Calculated properties

r2SCAN gives InIrZr6 (#148) an energy above the convex hull of 66 meV per atom, an E_coh of 5.83 eV atom⁻¹, a DOS at the Fermi level of 1.02 per eV per atom, a band-structure Sommerfeld coefficient γ_band of 19.36 mJ/(mol K²), a ρ_calc of 8.27 g/cc and a ΔE_f with SOC of -0.372 eV atom⁻¹.
r2SCAN gives In2Ni9W (#123) an energy above the convex hull of 26 meV per atom, an E_coh of 4.63 eV atom⁻¹, a DOS at the Fermi level of 0.24 per eV per atom, a band-structure Sommerfeld coefficient γ_band of 6.8 mJ/(mol K²), a ρ_calc of 10.65 g/cc and a ΔE_f with SOC of -0.074 eV atom⁻¹.
r2SCAN predicts that RhNi2ScB (#123) has an energy above the convex hull of 97 meV per atom, an E_coh of 5.55 eV atom⁻¹, a DOS at the Fermi level of 0.65 per eV per atom, a band-structure Sommerfeld coefficient γ_band of 7.65 mJ/(mol K²) and a ρ_calc of 7.41 g/cc.
r2SCAN predicts that Zn3IrCa4 (#25) has an energy above the convex hull of 26 meV per atom, an E_coh of 2.80 eV atom⁻¹, a DOS at the Fermi level of 0.58 per eV per atom, a band-structure Sommerfeld coefficient γ_band of 11.04 mJ/(mol K²), a ρ_calc of 4.55 g/cc and a ΔE_f with SOC of -0.309 eV atom⁻¹.
r2SCAN gives OsTcWSc (#216) an energy above the convex hull of 0.0 meV per atom, an E_coh of 6.93 eV atom⁻¹, a DOS at the Fermi level of 0.18 per eV per atom, a band-structure Sommerfeld coefficient γ_band of 1.72 mJ/(mol K²), a ρ_calc of 13.8 g/cc and a ΔE_f with SOC of -0.325 eV atom⁻¹.
r2SCAN gives GaAg10Mg6 (#162) an energy above the convex hull of 72 meV per atom, an E_coh of 2.55 eV atom⁻¹, a DOS at the Fermi level of 0.31 per eV per atom, a band-structure Sommerfeld coefficient γ_band of 12.6 mJ/(mol K²) and a ρ_calc of 6.98 g/cc.
r2SCAN gives MnNbTa (#107) an energy above the convex hull of 83 meV per atom, an E_coh of 5.88 eV atom⁻¹, a DOS at the Fermi level of 0.39 per eV per atom, a band-structure Sommerfeld coefficient γ_band of 2.73 mJ/(mol K²), a ρ_calc of 11.71 g/cc and a ΔE_f with SOC of -0.011 eV atom⁻¹.
r2SCAN gives Ag2Zn2Al3 (C2/m) an energy above the convex hull of 64 meV per atom, an E_coh of 2.75 eV atom⁻¹, a DOS at the Fermi level of 0.26 per eV per atom, a band-structure Sommerfeld coefficient γ_band of 4.34 mJ/(mol K²) and a ρ_calc of 6.22 g/cc.
r2SCAN predicts that Co6FeMo (#123) has an energy above the convex hull of 189 meV per atom, an E_coh of 4.70 eV atom⁻¹, a DOS at the Fermi level of 0.95 per eV per atom, a band-structure Sommerfeld coefficient γ_band of 17.92 mJ/(mol K²) and a ρ_calc of 9.36 g/cc.
r2SCAN gives Pt4Sr3As4 (#71) an energy above the convex hull of 74 meV per atom, an E_coh of 4.58 eV atom⁻¹, a DOS at the Fermi level of 0.29 per eV per atom, a band-structure Sommerfeld coefficient γ_band of 7.4 mJ/(mol K²), a ρ_calc of 9.07 g/cc and a ΔE_f with SOC of -0.957 eV atom⁻¹.
r2SCAN predicts that Rh3As2 (#11) has an energy above the convex hull of 91 meV per atom, an E_coh of 4.85 eV atom⁻¹, a DOS at the Fermi level of 0.40 per eV per atom, a band-structure Sommerfeld coefficient γ_band of 4.75 mJ/(mol K²) and a ρ_calc of 8.65 g/cc.
r2SCAN predicts that La6CoIn2Ga (R-3) has an energy above the convex hull of 85 meV per atom, an E_coh of 3.97 eV atom⁻¹, a DOS at the Fermi level of 0.69 per eV per atom, a band-structure Sommerfeld coefficient γ_band of 16.3 mJ/(mol K²) and a ρ_calc of 6.76 g/cc.